| crystal | space group | case | method | result |
|---|---|---|---|---|
| Mg0.875Cu0.125WO4 | P2/c | random alloy | r2SCAN meta-GGA | mean Mg–O NN distance 2.10 Å; mean Cu–O NN distance 2.08 Å |
| triclinic C20H15N3O | P-1, no. 2 | - | r2SCAN+rVV10 | average QTAIM charge of C 0.14 e; average QTAIM charge of H 0.09 e; average QTAIM charge of O -1.24 e; average QTAIM charge of N -1.00 e |
| C14 MoBe2 | P63/mmc | - | r2SCAN meta-GGA | phonon free energy F_ph(50 K) 77 meV atom⁻¹; phonon free energy F_ph(100 K) 77 meV atom⁻¹; phonon free energy F_ph(200 K) 72 meV atom⁻¹; phonon free energy F_ph(298 K) 60 meV atom⁻¹; phonon free energy F_ph(600 K) -9 meV atom⁻¹; phonon free energy F_ph(1000 K) -154 meV atom⁻¹ |
| wolframite-type ZnWO4 | - | at T = 600 K | r2SCAN meta-GGA | phonon frequency at which cumulative κ_lat reaches 50% of the total 80 1/cm; phonon frequency at which cumulative κ_lat reaches 90% of the total 663 1/cm |
| γ-Y2Si2O7 | - | - | HSE06 hybrid DFT | calculated E_g (direct) 6.79 eV; calculated fundamental gap including spin–orbit effects 6.73 eV |
| tetragonal ordered Hf1.5Zr0.5Cu | P4mm, no. 99 | - | r2SCAN meta-GGA | G-modulus 56.9 GPa; tensile modulus 148 GPa; Poisson ratio 0.30; ρ 11.1 g/cm^3; modulus of hydrostatic compression 124 GPa; universal anisotropy index (5G_V/G_R + K_V/K_R − 6) 0.27 |
| monoclinic LiLa2ReO6 | P21/c, no. 14 | - | r2SCAN meta-GGA | principal EFG component V_zz at the Li site 0.068 ×10²¹ V/m²; asymmetry parameter η of the Li EFG tensor 0.22; abs(C_Q) for Li 0.066 MHz; highest-frequency Li NQR line 0.033 MHz; principal EFG component V_zz at the La site -9.40 ×10²¹ V/m²; asymmetry parameter η of the La EFG tensor 0.61 |
| La2Rh3Sn5 | Ibam | - | r2SCAN meta-GGA | G-modulus 37.7 GPa; tensile modulus 101 GPa; Poisson ratio 0.34; ρ 8.61 g/cm^3; modulus of hydrostatic compression 102 GPa; universal anisotropy index (5G_V/G_R + K_V/K_R − 6) 0.30 |